Calculated properties

| Formula | Space group | System | Method | Result |
|---|---|---|---|---|
| AgCuIrF6 | P42nm | - | r²SCAN | F 2p electron count per atom (filled states) 5.6; centre of gravity of the occupied F 2p states with respect to the Fermi energy -5.53 eV |
| BaSrNF | No. 160 | electron transport | r2SCAN with spin–orbit coupling | thermoelectric power (TEP) at 900 K with doping of 1e+18 per cubic centimetre -714 μV K⁻¹; thermoelectric power (TEP) at 900 K with doping of 1e+19 per cubic centimetre -516 μV K⁻¹; thermoelectric power (TEP) at 900 K with doping of 1e+20 per cubic centimetre -321 μV K⁻¹; thermoelectric power (TEP) at 900 K with doping of 1e+21 per cubic centimetre -147 μV K⁻¹ |
| Ni3TiSb2(PO4)6 | R3 | - | r2SCAN+U | energy above the ground-state hull 120 meV atom⁻¹; ρ 3.83 g/cm³; E_form (SOC) -2.121 eV/atom |
| V2MoF8 | No. 12 | - | r2SCAN+U | compression modulus 81 GPa |
| GdSb2O4I | No. 14 | - | r²SCAN | compression modulus 46 GPa |
| CaCo2O2(PO4)2 | No. 70 | - | r2SCAN+U | ρλ product along the least favorable axis 114 ×10⁻¹⁶ Ω m²; spin polarization of the current -41 % |
| Rb2PuO2Br4 | C2/m | - | r2SCAN+U | average volume per atom 32 Å³ per atom |
| Ba5In2Sb6 | No. 55 | - | r2SCAN, harmonic | r²SCAN maximum phonon frequency ω_max 170 cm^-1; lowest phonon frequency at cell-doubling wave vectors from r2SCAN (negative values denote imaginary modes) 20 cm^-1; r2SCAN ratio of the top to the bottom of the first phonon gap (1 if gapless) 1; RMS displacement of Sb along one axis at 0 K (r2SCAN) 0.042 Å; r2SCAN Sb-projected mean phonon frequency ⟨ω⟩ 95 cm^-1; ⟨F⟩_Sb (r²SCAN) 73 N/m |
| Li2InIO6 | R3 | - | r²SCAN | calculated band gap 2.4 eV |
| Sr3PtBi2 | No. 62 | - | r2SCAN+rVV10 | mean formation energy of a set of vacancies 1.19 eV |
| Fm-3m Cs2TeBr6(100) on F-43m GaAs(100), fit 3 | - | - | r2SCAN+rVV10 with HSE06 band edges | valence-band edge of Cs2TeBr6 above that of GaAs -2.09 eV; conduction-band edge of Cs2TeBr6 above that of GaAs -0.961 eV |
| MgCoMn3O8 | R-3m | - | r2SCAN+U | magnetic moment at the Co site -2.60 μB; magnetic moment at the Mn site 2.70 μB |